First-principles data

With r²SCAN+rVV10, we obtain for InSeSn in P-3m1 a CIE L* of 68, a CIELAB red-green coordinate a* of -2, a CIELAB b* (+ yellow, − blue) of -4 and a CIELAB chroma C* of 5.
With r²SCAN+SOC, we obtain for holes in Te5Zr in Cm (remark: The undoped crystal's own electrons and holes change the coefficient by 10 μV/K or more up to 10¹⁸ per cm³ at 300 K, up to 10¹⁹ at 600 K and up to 10²⁰ at 900 K, and the second set's often at heavier doping and lower temperature too. Those values hang on the gap, and on giving electrons and holes the same relaxation time. r2SCAN usually makes a gap too narrow. HSE06 gives these bands a gap of 0.29 eV) a max. power factor/τ (T = 300 K) of 9.7 ×10¹⁰ W/(m K² s), a max. power factor/τ (T = 600 K) of 21 ×10¹⁰ W/(m K² s) and a max. power factor/τ (T = 900 K) of 30 ×10¹⁰ W/(m K² s).
With DFT-r2SCAN, we obtain for BaH3NaPd in P6_3/mmc a calculated band gap of 1.84 eV.
With r²SCAN+U, we obtain for Mn5(SO3)2(SO4)(OH)4·2H2O in P2_1/m an opposite-spin valence band edge below the VBM of 0.28 eV and an opposite-spin conduction band edge above the CBM of 0.12 eV.